Computed values

| crystal | symmetry | case | functional | result |
|---|---|---|---|---|
| NbNiB₂ | Pnma, no. 62 | - | DFT-r2SCAN | mean atoms-in-molecules (AIM) charge on Nb 1.53 e; mean atoms-in-molecules (AIM) charge on Ni -0.26 e; mean atoms-in-molecules (AIM) charge on B -0.63 e |
| MoRu₃ | Pmmn, no. 59 | - | DFT-HSE06 | theoretical band-gap energy 0.00 eV |
| Pt₇Au | Fm3̄m, no. 225 | - | DFT-HSE06 | theoretical band-gap energy 0.00 eV |
| Na2MgSi5O12 | P2/c | - | r2SCAN shifted to the HSE06 gap | refractive index at 589 nm in a direction 29° from the a axis 1.63; refractive index along the b axis at 589 nm 1.63; n at 589 nm along the indicatrix axis 14° from the crystallographic c axis 1.64 |
| CaCu3Ga2 | Cmcm | - | DFT-r2SCAN | Ca 3d partial density of states at the Fermi level per eV per Ca atom 0.44; Cu 3d partial density of states at the Fermi level per eV per Cu atom 0.089; Ga 4s partial density of states at the Fermi level per eV per Ga atom 0.045; Ga 4p partial density of states at the Fermi level per eV per Ga atom 0.37 |
| SrMoO₄(001) [I4₁/a] covered by BaSnF₆(101̄0) [R3̄] | - | - | r2SCAN+rVV10 | separation work 0.621 J m-2; shortest nearest-neighbour distance across the interface 2.47 angstrom; interface dipole (ID) 0.282 eV |
| manganese aluminum (MnAl) | Pm3̄m, no. 221 | (110) in-plane biaxial strain of -1.6% | DFT (LDA) | lowest optical phonon frequency at Γ (imaginary shown as negative) 346.9 cm-1 |
| Pd₉Ga₂Te | P4/mmm, no. 123 | - | DFT-r2SCAN | mean atoms-in-molecules (AIM) charge on Pd -0.19 e; mean atoms-in-molecules (AIM) charge on Ga 0.67 e; mean atoms-in-molecules (AIM) charge on Te 0.40 e |